| compound | space group | system | lab value | method | remark | result |
|---|---|---|---|---|---|---|
| LuAuPb | F-43m | - | - | r²SCAN | - | energy above hull 0.0 meV/atom; cohesive energy 4.24 eV/atom; states at Fermi level 0.05 per eV per atom; unenhanced Sommerfeld coefficient 0.39 mJ/(mol K²); density 12.74 g/cm³; formation energy with spin-orbit coupling -0.739 eV/atom |
| La2RuZn2 | C2/m | - | - | r²SCAN | - | energy above hull 53 meV/atom; cohesive energy 3.76 eV/atom; states at Fermi level 0.64 per eV per atom; unenhanced Sommerfeld coefficient 7.55 mJ/(mol K²); density 7.17 g/cm³ |
| FeSbAs | Pmn2_1 | - | - | PBEsol+DMFT | - | electronic heat capacity coefficient γ 5.802 mJ/(mol K²) |
| TiNbIn | P6_3/mmc | - | - | r²SCAN | - | energy above hull 0.0 meV/atom; cohesive energy 4.70 eV/atom; states at Fermi level 0.48 per eV per atom; unenhanced Sommerfeld coefficient 3.39 mJ/(mol K²); density 7.67 g/cm³ |
| Eu5V3O7S6 | Pmmn | - | - | r²SCAN | - | energy above hull 20 meV/atom; cohesive energy 5.44 eV/atom; states at Fermi level 0.89 per eV per atom; unenhanced Sommerfeld coefficient 43.9 mJ/(mol K²); density 6.11 g/cm³ |
| MoAsP | C2/m | - | - | PBEsol | - | lowest optical phonon at the zone centre (negative if imaginary) 147.1 cm⁻¹; mean linear thermal expansion coefficient at 300 K 7.448 10⁻⁶/K; mean Grüneisen parameter at 300 K 1.548; heat capacity at constant pressure at 300 K 68.61 J/(mol K); entropy at 298.15 K 76.65 J/(mol K) |
| RhNi3 | P6_3/mmc | (0001) facet, film 8.2 angstroms in thickness | - | PBEsol+DMFT | - | electronic heat capacity coefficient γ 59.84 mJ/(mol K²) |
| Sc6C3S | P2_1/m | - | - | r²SCAN | - | energy above hull 71 meV/atom; cohesive energy 5.90 eV/atom; states at Fermi level 0.33 per eV per atom; unenhanced Sommerfeld coefficient 7.8 mJ/(mol K²); density 3.39 g/cm³ |
| Ga4PAs2Sb | I-4 | - | - | PET-OMAD-S (machine-learned potential) | - | lowest optical phonon at the zone centre (negative if imaginary) 74.73 cm⁻¹; mean linear thermal expansion coefficient at 300 K 6.652 10⁻⁶/K; mean Grüneisen parameter at 300 K 0.756; heat capacity at constant pressure at 300 K 186.00 J/(mol K); entropy at 298.15 K 263.04 J/(mol K) |
| Ru2GaAl | P4/mmm | - | - | r²SCAN | - | energy above hull 1 meV/atom; cohesive energy 5.28 eV/atom; states at Fermi level 0.80 per eV per atom; unenhanced Sommerfeld coefficient 7.56 mJ/(mol K²); density 9.28 g/cm³ |
| orthorhombic lead pyroantimonate (Pb2Sb2O7) | Ima2 | - | Pb2Sb2O7 (phase not stated): heat capacity = 215 J/(mol K) (298.15 K) | r2SCAN, quasi-harmonic to first order, at constant pressure, with the electrons' part, if any | - | heat capacity at constant pressure at 300 K by r2SCAN 220 J/(mol K) |
| Co5Al4Sn | P4/mmm | - | - | PBEsol+DMFT | - | electronic heat capacity coefficient γ 14.15 mJ/(mol K²) |
| VSn2 | P6_222 | - | - | PBEsol+DMFT | - | electronic heat capacity coefficient γ 16.149 mJ/(mol K²) |
| Pd2Si | I4/mmm | - | Pd2Si (P-62m): Sommerfeld coefficient = 1.659 mJ/(mol K²) (low-temperature specific heat) | PBEsol+DMFT | - | electronic heat capacity coefficient γ 3.921 mJ/(mol K²) |
| MgZrN2 | I4_1/amd | - | - | r²SCAN | - | vibrational entropy (50 K) 2.4 J/(mol K); vibrational entropy (100 K) 12.4 J/(mol K); vibrational entropy (200 K) 40.8 J/(mol K); vibrational entropy (298 K) 68.0 J/(mol K); vibrational entropy (600 K) 128.0 J/(mol K); vibrational entropy (1000 K) 176.4 J/(mol K) |
| a-Hf0.58Zr0.42O2 | - | - | - | r2SCAN+rVV10 | a learned potential made the glass | vibrational entropy at 300 K 2.36 k_B per atom; zero-point energy 67.9 meV/atom |